Computed values

Task: estimate the r2SCAN result for Cr2H2F3 in C2/c.
Answer: formation enthalpy -1.64 eV/atom

Task: estimate the r2SCAN result for Cu4SrSb2 in R-3m (element: Cu).
Answer: mean screening shift of the Cu 2p3/2 core level 0.37 eV

Q: What does LDA give for a P dopant on a Si site (next to 4 Si) in ordered Sn0.125Si0.875 in P-43m (substitution level 1/28) (remark: doubtful: it includes the strain energy of another functional's geometry)?
A: The ΔE_sub is 0.27 eV.

Q: What does r2SCAN give for Ga2Zr3Mg in Pmma?
A: The average volume per atom is 19.5 A^3/atom.

Q: What does Boltzmann equation in PET-OMAD (on a structure that the potential relaxed and DFT didn't) give for Bi2Te2S in C2/m (temperature: 300)?
A: The directionally averaged lattice contribution to the thermal conductivity at 300 K (MLFF + BTE) is 1.20 W m-1 K-1, the lattice thermal conductivity along the most conductive direction at 300 K from the Boltzmann transport equation with a machine-learned potential is 1.90 W m-1 K-1, the MLIP-BTE phonon thermal conductivity at 300 K, minimised over all directions is 0.70 W m-1 K-1, the MLIP-based Boltzmann-transport lattice thermal conductivity anisotropy (highest/lowest direction) at 300 K is 2.52, the MLIP-BTE average κ_lat at 300 K with no isotope scattering is 1.20 W m-1 K-1 and the mean ratio of phonon linewidth to phonon frequency at 300 K from the Boltzmann equation with MLIP force constants is 2.4 %.

Task: estimate the r2SCAN, from the optical spectrum result for ordered Na0.5Li2.5Sn in I41/amd.
Answer: Drude plasma frequency 5.11 eV

Q: What does r2SCAN give for HfS2 in Fd-3m?
A: The electron Fröhlich coupling constant α is 1.26, the electron Fröhlich polaron binding energy E_pol is 43.3 meV, the Fröhlich αh is 1.92, the Fröhlich polaron binding energy for holes is 66.5 meV, the mean longitudinal optical phonon energy ħω_LO is 34 meV and the high-frequency dielectric constant ε∞ used in the polaron model is 7.41.

Q: What does r2SCAN give for Pb2ScTaO6 in R3?
A: The density is 8.99 g/cc, the decomposition energy (negative if stable) is 10 meV atom⁻¹ and the cohesion energy is 6.04 eV/atom.

Q: What does r2SCAN give for K2C3O7 in C2?
A: The average volume per atom is 15.5 A^3/atom.

Task: estimate the HSE06 result for MoCrLi2S4 in P2/m.
Answer: calculated minimum direct band gap 1.99 eV

Task: estimate the vdW-DF3-opt2 result for Ag2Cs5Cl4 in I4/mmm.
Answer: density 4.68 g/cc, decomposition energy (negative if stable) 38 meV atom⁻¹ and DOS at EF 0.11 per eV per atom

Q: What does optB86b-vdW give for Hg3TaS2 in R3m?
A: The density is 10.07 g/cc and the DOS at EF is 0.61 per eV per atom.